DFT results

Q: What does r²SCAN+rVV10 give for Al2As4Eu3 [C2/c]?
A: The cell volume is 909.7 Å³, the number of formula units Z is 4 and the volume per atom is 25.27 Å³.

Q: What does r²SCAN+rVV10 give for K2LiPtF5 [P4/mmm]?
A: The unit cell volume (Z = 1) is 125.5 Å³ and the volume per atom is 13.94 Å³.

Q: What does r2SCAN give for H2MgO7P2 [C2/c]?
A: The cell volume V is 483.8 Å³ and the number of atoms in the cell is 48.

Task: estimate the r²SCAN+rVV10 result for C20H23N3O7 [P1].
Answer: conventional cell volume 461.1 Å³ and number of atoms in the cell 53